Simulation summary

Task: estimate the PBEsol+DMFT result for CrRh8 (I4/mmm).
Answer: Sommerfeld parameter γ 28.341 mJ/(mol K²)

Q: What does PBEsol+DMFT give for CFe3Pd (Pm-3m)?
A: The Sommerfeld parameter γ is 101.65 mJ/(mol K²).

Task: estimate the PBEsol+DMFT result for ordered Zr0.5Ti2.5Fe2Cu (I4/mmm).
Answer: Sommerfeld parameter γ 13.116 mJ/(mol K²)

Q: What does PBEsol+DMFT give for Ag3Co4Ti (I4/mmm)?
A: The Sommerfeld parameter γ is 130.64 mJ/(mol K²).

Task: estimate the PBEsol+DMFT result for Co3Fe2 (P3m1) (ε_[0001] = -2%, uniaxial).
Answer: Sommerfeld parameter γ 57.45 mJ/(mol K²)

Q: What does PBEsol+DMFT give for CoHfSi2Ti (I-4m2)?
A: The Sommerfeld parameter γ is 27.640 mJ/(mol K²).

Task: estimate the PBEsol+DMFT result for AgBr6Cu (P312).
Answer: Sommerfeld parameter γ 11.696 mJ/(mol K²)

Task: estimate the PBEsol+DMFT result for Fe2NbTa4Ti (P4/mmm).
Answer: Sommerfeld parameter γ 22.536 mJ/(mol K²)